{"compound": "SrCd4Ge3", "space_group": "P4/mmm", "method": "SevenNet-0 (machine-learned potential)", "unit cell volume [Å³]": 197.0, "number of atoms in the cell": 8, "volume per atom [Å³]": 24.63}
{"compound": "TlCaO6Br", "space_group": "P312", "method": "r2SCAN meta-GGA", "unit-cell volume (Z = 1) [Å³]": 121.0, "volume per atom [Å³]": 13.45}
{"compound": "Au2Mn", "space_group": "I4/mmm", "method": "r2SCAN meta-GGA", "cell volume V (Z = 2) [Å³]": 100.4, "volume per atom [Å³]": 16.74}
{"compound": "Pb3Y5", "space_group": "P63/mcm", "method": "GGA-PBEsol", "conventional cell volume (16 atoms) [Å³]": 454.4}
{"compound": "NaCu3O2", "space_group": "P2", "method": "N12", "unit cell volume [Å³]": 173.1, "number of formula units Z": 2}
{"compound": "TiZrSrBaO6", "space_group": "I-4", "method": "GGA-PBE", "volume of the conventional unit cell [Å³]": 276.3, "number of formula units Z": 2}
{"compound": "Sc2LaBaO6", "space_group": "Fm-3m", "method": "r2SCAN meta-GGA", "unit cell volume (40 atoms) [Å³]": 554.6, "volume per atom [Å³]": 13.86}
{"compound": "Rh5Ta4", "space_group": "I4/mmm", "method": "r2SCAN meta-GGA", "cell volume V (18 atoms) [Å³]": 278.8}